Formula, Symmetry, Theory, Result
rucklidgeite (PbBi2Te4), R-3m, vdW-DF3-opt2, unit cell volume (hexagonal axes) 722.4 Å³; number of atoms in the cell 21
PbHgO3, R-3c, DFT (r2SCAN), "cell volume (hexagonal axes, Z = 6) 422.4 Å³"